{"formula": "BaMg2Ag4Al", "sg": "R-3m", "xc": "r2SCAN meta-GGA", "width of hyperbolic range [eV]": 0.00, "mean interband ε2 from 800 to 2500 nm": 30}
{"formula": "MnRhGe", "sg": "P63/mmc", "xc": "r2SCAN meta-GGA", "width of hyperbolic range [eV]": 0.00, "mean interband ε2 from 800 to 2500 nm": 14}